First-principles data

Calculations on Ti5Zn2Sn (I4/mmm, no. 139) with r²SCAN yield a bare plasma frequency ω_pl of 3.14 eV, a √⟨v_F²⟩ of 3.18 ×10⁵ m/s, a λ × ρ_0 of 17.6 ×10⁻¹⁶ Ω m², a lowest Drude plasma frequency of 2.33 eV, a largest principal value of ω_p of 3.47 eV and a product of bulk resistivity and mean free path (ρ_0λ) along the optimal axis of 15.3 ×10⁻¹⁶ Ω m².
With r²SCAN, we obtain for La2TaO4Cl3 (Pmmn, no. 59) an average electron effective mass of 1.60 m_e.
Calculations on MgCl2·2H2O (C2/m) with r²SCAN+rVV10 yield a shear modulus of elasticity of 13.3 GPa, an E of 34.4 GPa, a Poisson ratio of 0.29, a crystallographic density D_x of 1.99 g/cm3, a bulk modulus of 23.9 GPa and a universal anisotropy index A^U of 1.4.
Calculations on Sr2ZrTiO6 (C2/m, no. 12) (+1.6% biaxial strain in the (001) plane) with r²SCAN yield a lowest ω_opt(Γ) (< 0 if imaginary) of 30.10 cm⁻¹, a ⟨ε_∞⟩ of 4.851 and a n_∞ (orientational average) of 2.202.